crystal  functional  optical transmission window width above the lowest-energy plasmon [eV]  width of the photon-energy interval showing hyperbolic behaviour [eV]  C*$_{ab}$  L*  red–green coordinate a*  yellowness (b*)
tetragonal NbSrO$_{3}$  DFT (r2SCAN)  2.75  0.00  83  60  50  65